DFT results

Pm3̄m FeCo(110) grown on I23 Bi₁₂GeO₂₀(110) | r²SCAN+rVV10 | shortest interatomic distance across the interface: 1.91 Å | potential step due to the interface dipole: 1.01 eV